First-principles data

r2SCAN+U+rVV10 run on CuVO(SeO₃)₂ (space group P2₁/c) finished: sliding energy barrier = 10.94 meV/Å^2, sliding energy barrier (higher value if there are two interlayer gaps) = 10.94 meV/Å^2
r2SCAN+rVV10 run on P₂₀S₃ (space group Pc) finished: sliding energy barrier = 1.08 meV/Å^2
r2SCAN+rVV10 run on GdHCl2 (space group P21/m) finished: sliding energy barrier = 2.32 meV/Å^2
r2SCAN+rVV10 run on Tm₂Te₅ (space group Cmcm) finished: sliding energy barrier = 4.05 meV/Å^2, sliding energy barrier (higher value if there are two interlayer gaps) = 4.05 meV/Å^2